Computed values

Crystal & Space group & Functional & Result \\
\hline
BaAl₂P₂ & P2₁/c & DFT (r2SCAN) & calculated Eg^dir 1.38 eV \\
Sr₂CeZnS₅ & Cmc2₁ & hybrid DFT (HSE06) & calculated Eg^dir 2.05 eV; bandgap calculated with spin–orbit coupling (SOC) 1.72 eV; calculated minimum vertical band gap in the presence of SOC 1.95 eV \\
HgMn(SeO₄)₂ & C2/m & hybrid DFT (HSE06) & calculated Eg^dir 2.43 eV; bandgap calculated with spin–orbit coupling (SOC) 2.27 eV \\
Na₂InCrO₄ & P2/m & hybrid DFT (HSE06) & calculated Eg^dir 4.29 eV \\
PIO₄ & C2/c & hybrid DFT (HSE06) & calculated Eg^dir 4.09 eV; bandgap calculated with spin–orbit coupling (SOC) 4.03 eV; calculated minimum vertical band gap in the presence of SOC 4.09 eV \\
FeSbO2F2 & C2/c & GW (G0W0 from r2SCAN) & calculated Eg^dir 3.09 eV; bandgap calculated with spin–orbit coupling (SOC) 3.05 eV; quasiparticle weight at the valence band maximum 0.73; renormalisation factor Z at the conduction-band minimum 0.60 \\
ordered ZnSe₀.₂₅S₀.₇₅ & R3m & GW (G0W0 from r2SCAN) & calculated Eg^dir 3.10 eV; quasiparticle weight at the valence band maximum 0.79; renormalisation factor Z at the conduction-band minimum 0.81; bandgap calculated with spin–orbit coupling (SOC) 2.99 eV; calculated minimum vertical band gap in the presence of SOC 2.99 eV \\
VF₃·2H₂O & P2₁/c & hybrid DFT (HSE06) & calculated Eg^dir 3.60 eV \\